Simulation summary

crystal & space group & functional & remark & maximum local magnetic moment [μ_B] & μ_0M_s [T] & lowest energy among non-FM spin configurations, referenced to FM [meV per magnetic atom] \\
\hline
NiBF$_{6}$ & C2/m, no. 12 & r2SCAN+rVV10 & the magnetic order is undecided & 0.96 & 0.13 & 0.0 \\